{"compound": "MnFePtPd", "space_group": "Imm2, no. 44", "method": "MACE-MPA-0 (machine-learned potential)", "unit-cell volume (8 atoms) [Å³]": 115.7}
{"compound": "GeZrO4", "space_group": "R-3m", "method": "r²SCAN", "unit cell volume (hexagonal axes) [Å³]": 362.1, "number of formula units Z": 6}